Simulation summary

| formula | symmetry | system | method | remark | formation energy with the Fermi level at midgap [eV] |
|---|---|---|---|---|---|
| sphene (calcium titanosilicate) | C2/c, no. 15 | point defect Fe_Ti, growth conditions most conducive to defect formation | r2SCAN with HSE06 band edges | further charges may be stable | 0.69 |
| tetragonal tungsten tetrabromide oxide | I4, no. 79 | point defect V_Br, in equilibrium with the host's decomposition products | r2SCAN+rVV10 with HSE06 band edges | further charges may be stable | 0.39 |
| monoclinic C6H4CsNO3 | P2_1/c, no. 14 | point defect V_H, 4e (0.43, 0.12, 0.7), μi from equilibrium with the host's decomposition phases | r2SCAN+rVV10 with HSE06 band edges | - | 2.35 |
| monoclinic Ba2Mg3F10 | C2/m, no. 12 | point defect F_i, growth conditions most conducive to defect formation | r2SCAN with HSE06 band edges | - | -0.65 |
| orthorhombic CuGaSeS | I2_12_12_1, no. 24 | point defect N_S, growth conditions most conducive to defect formation | r2SCAN with HSE06 band edges | - | 1.75 |
| layered perovskite distrontium titanate | - | point defect O_i, growth conditions most conducive to defect formation | r2SCAN with HSE06 band edges | - | 1.90 |
| MgIn2SnAs4 | I-42m | C on As's site, in the growth that favours it most | r2SCAN+rVV10 with HSE06 band edges | - | 2.98 |
| orthorhombic Ge4Se3S | Pmn2_1, no. 31 | point defect V_Se, Wyckoff site 4b, x = 0.25, y = 0.27, z = 0.95, growth conditions minimizing the defect formation energy | r2SCAN with HSE06 band edges | further charges may be stable; By its imaginary polar vibration the perfect crystal would distort at 0 K, and these numbers are for the undistorted form | 1.18 |
| rhombohedral RbDyO2 | R-3m, no. 166 | point defect V_O, growth conditions most conducive to defect formation | r2SCAN with HSE06 band edges | further charges may be stable | 1.06 |
| orthorhombic MgCuP | Pnma, no. 62 | point defect Mg_Cu, growth conditions most conducive to defect formation | r2SCAN with HSE06 band edges | further charges may be stable | 1.13 |
| GaAl3As4 | P-43m | Ga on Al's site, in the growth that favours it most | r2SCAN with HSE06 band edges | - | 0.00 |
| tetragonal BaZnPF | P4/nmm, no. 129 | point defect Er_Ba, growth conditions most conducive to defect formation | r2SCAN with HSE06 band edges | further charges may be stable | 0.44 |
| ZrO2 | Pca21 | interstitial As, in the growth that favours it most | r2SCAN with HSE06 band edges | further charges may be stable | 6.01 |
| cubic Zn8TeSe7 | F-43m, no. 216 | point defect N_Te, growth conditions most conducive to defect formation | r2SCAN with HSE06 band edges | - | 1.29 |
| monoclinic Pb4O(BO3)(PO4) | P2_1/c, no. 14 | point defect H_i, growth conditions most conducive to defect formation | r2SCAN with HSE06 band edges | - | 0.61 |
| triclinic antimony thiophosphate | P-1, no. 2 | point defect S_Sb, Wyckoff 2i, x = 0.14, y = 0.98, z = 0.34, growth conditions giving the defect its lowest formation energy | r2SCAN+rVV10 with HSE06 band edges | - | 0.56 |
| kesterite copper zinc tin sulphide | - | point defect H_i, growth conditions most conducive to defect formation | r2SCAN with HSE06 band edges | further charges may be stable | 1.55 |
| Ca2V2O7 | C2/m | Ni on V's site, in the growth that favours it most | r2SCAN with HSE06 band edges | - | 3.28 |
| orthorhombic Ba2InSbSe5 | Cmc2_1, no. 36 | point defect F_Se, lattice site 4a (0 0.28 0.03), growth environment most favourable for its incorporation | r2SCAN+rVV10 with HSE06 band edges | By its imaginary polar vibration the perfect crystal would distort at 0 K, and these numbers are for the undistorted form | 0.83 |
| AgAuIn2O4 | P-6m2 | O vacancy, site 2h at 1/3 2/3 0.34, in equilibrium with the phases into which the crystal would decompose | r2SCAN with HSE06 band edges | further charges may be stable | 2.34 |
| triclinic TlRe3Se4Cl2 | P-1, no. 2 | point defect S_Cl, Wyckoff 2i, x = 0.08, y = 0.92, z = 0.24, growth conditions giving the defect its lowest formation energy | r2SCAN+rVV10 with HSE06 band edges | - | 0.86 |
| Ag2Al2TeSe3 | C2 | interstitial H, in the growth that favours it most | r2SCAN+rVV10 with HSE06 band edges | - | 1.82 |
| trigonal BaMg2Sb2 | P-3m1, no. 164 | point defect K_Ba, growth conditions most conducive to defect formation | r2SCAN+rVV10 with HSE06 band edges | - | -0.14 |
| hexagonal cadmium(II) telluride | P6_422, no. 181 | point defect Te_i, growth conditions most conducive to defect formation | r2SCAN+rVV10 with HSE06 band edges | - | 1.11 |
| rhombohedral La3YO6 | R-3, no. 148 | point defect Mg_La, growth conditions most conducive to defect formation | r2SCAN with HSE06 band edges | - | 1.41 |
| InSiO3 | P-31m | C on O's site, in the growth that favours it most | r2SCAN with HSE06 band edges | - | 5.54 |
| KCuZrS3 | Cmcm | interstitial S, in the growth that favours it most | r2SCAN with HSE06 band edges | further charges may be stable | 1.55 |
| monoclinic Ag2CdSnSe3S | Cm, no. 8 | point defect V_Ag, growth conditions most conducive to defect formation | r2SCAN+rVV10 with HSE06 band edges | - | 0.45 |
| Mg5Se4S | Immm | interstitial S, in the growth that favours it most | r2SCAN with HSE06 band edges | - | 1.87 |
| tetragonal tritin tetraoxide | P4_2/mbc, no. 135 | point defect H_i, growth conditions most conducive to defect formation | r2SCAN with HSE06 band edges | - | 1.35 |
| tetragonal Sr3GeO5 | P4/ncc, no. 130 | point defect Ge_i, growth conditions most conducive to defect formation | r2SCAN with HSE06 band edges | further charges may be stable | 3.74 |
| cristobalite-type boron orthophosphate | - | point defect V_B, growth conditions most conducive to defect formation | r2SCAN with HSE06 band edges | further charges may be stable | 2.68 |